| crystal | space group | method | result |
|---|---|---|---|
| TlVO(SO<sub>4</sub>)<sub>2</sub> | P2<sub>1</sub>2<sub>1</sub>2<sub>1</sub> | r²SCAN | E above hull 0.0 meV/atom; E<sub>coh</sub> 4.61 eV per atom; mass per unit volume 4.15 g/cm³; DFT+SOC formation energy -1.658 eV per atom |
| Y<sub>3</sub>InGa<sub>3</sub> | C2/m | r²SCAN | E above hull 53 meV/atom; E<sub>coh</sub> 4.03 eV per atom; mass per unit volume 6.00 g/cm³ |
| NaCuMnTe<sub>2</sub> | P3m1 | r2SCAN+rVV10 | E above hull 11 meV/atom; E<sub>coh</sub> 3.33 eV per atom; mass per unit volume 5.30 g/cm³; DFT+SOC formation energy -0.579 eV per atom |
| CsAgIn2Br8 | P-3 | r2SCAN+rVV10 | E above hull 30 meV/atom; E<sub>coh</sub> 2.85 eV per atom; mass per unit volume 4.57 g/cm³ |
| Ac<sub>6</sub>PuO<sub>12</sub> | R-3 | r2SCAN+U | E above hull 0.0 meV/atom; mass per unit volume 8.62 g/cm³ |
| Pb<sub>2</sub>CrO<sub>4</sub>(TeO<sub>3</sub>) | P2<sub>1</sub>/c | r²SCAN | E above hull 0.0 meV/atom; E<sub>coh</sub> 4.38 eV per atom; mass per unit volume 6.51 g/cm³; DFT+SOC formation energy -1.468 eV per atom |
| Sr<sub>2</sub>CoC<sub>4</sub> | P-1 | r²SCAN | E above hull 106 meV/atom; E<sub>coh</sub> 5.56 eV per atom; mass per unit volume 4.15 g/cm³ |
| CuSbF<sub>5</sub> | C2/c | r2SCAN+rVV10 | E above hull 44 meV/atom; E<sub>coh</sub> 3.81 eV per atom; mass per unit volume 4.72 g/cm³; DFT+SOC formation energy -2.179 eV per atom |